crystal & space group & case & method & remark & result \\
\hline
MgTiCuZn & F-43m & at 5 GPa & HSE06 & - & lowest ω_opt(Γ) (< 0 if imaginary) 140.3 cm-1 \\
CsMn3O6 & C2, #5 & - & r2SCAN+U & - & m*_DOS (electrons) 3.4 m0; effective density of states in the conduction band at 300 K 1.6e+20 cm⁻³; spacing of the two lowest conduction bands in the spin channel of the CBM 0.16 eV; mh* 24 m0; density of states effective mass of holes 23 m0; effective density of states in the valence band at 300 K 2.7e+21 cm⁻³ \\
SrYCuTeS2 & Cmcm & - & r2SCAN with spin–orbit coupling & The undoped crystal's own electrons and holes change the coefficient by 10 μV/K or more up to 10¹⁸ per cm³ at 900 K, and the second set's often at heavier doping and lower temperature too. Those values hang on the gap, and on giving electrons and holes the same relaxation time. r2SCAN usually makes a gap too narrow. HSE06 gives these bands a gap of 1.42 eV & relaxation-time-normalized electrical conductivity of the undoped crystal parallel to the a axis at 600 K 0.0015 ×10¹⁸ per Ω m s; relaxation-time-normalized electrical conductivity of the undoped crystal parallel to the a axis at 900 K 0.056 ×10¹⁸ per Ω m s; undoped electrical conductivity over relaxation time along the b axis at 600 K 0.00011 ×10¹⁸ per Ω m s; undoped electrical conductivity over relaxation time along the b axis at 900 K 0.0039 ×10¹⁸ per Ω m s; relaxation-time-normalized electrical conductivity of the undoped crystal parallel to the c axis at 600 K 0.00044 ×10¹⁸ per Ω m s; relaxation-time-normalized electrical conductivity of the undoped crystal parallel to the c axis at 900 K 0.016 ×10¹⁸ per Ω m s \\
Rb3MoF7 & Cm, #8 & - & r2SCAN+U & - & average QTAIM atomic volume of Rb 26.6 Å3; average QTAIM atomic volume of Mo 10.1 Å3; average QTAIM atomic volume of F 15.7 Å3 \\
AgRh2Ir3Sb4Te2Se6 & P-1 & - & r2SCAN+rVV10 & - & bulk modulus K 122 GPa \\
SrCrF4 & I4/mcm, #140 & - & r2SCAN+U & - & bulk modulus K 72 GPa \\
PdInGa2 & Cmcm, #63 & - & r2SCAN & - & Ga 4s orbital occupancy per atom 1.1; normalized first moment of the occupied Ga 4s projected density of states about EF -6.25 eV; Ga 4p orbital occupancy per atom 2.1; normalized first moment of the occupied Ga 4p projected density of states about EF -3.79 eV \\
FeInF6 & P-31c & - & r2SCAN+U shifted to the HSE06 gap & - & zero-frequency electronic refractive index 1.53; high-frequency dielectric constant ε∞ 2.35; index of refraction at 589 nm 1.55; static electronic birefringence 0.016; Δn(589 nm) 0.017; Abbe number 48 \\
Ni3CrSe2S2 & Cmm2, #35 & - & r2SCAN & - & net magnetization 0.22 μ_B/atom \\
Fe5ZnAl2 & I4/mmm, #139 & - & r2SCAN & - & net magnetization 1.52 μ_B/atom \\
a-ZrO2 with a V metal gate & - & - & r2SCAN with HSE06 band edges & a learned potential made the glass; doubtful & p-type SBH 4.03 eV \\
Ag3UBr2F6 & C2/m, #12 & - & r2SCAN+U shifted to the HSE06 gap & - & direct absorption edge (α = 1 μm⁻¹) 3.09 eV; calculated E_onset − Eg 0.15 eV; direct absorption edge (α = 10 μm⁻¹) 4.42 eV; optical absorption coefficient for vertical transitions at a wavelength of 589 nm 0.00 per μm; ideal solar conversion efficiency of a 0.5 micron thick PV cell without phonon-assisted absorption 3.7 % \\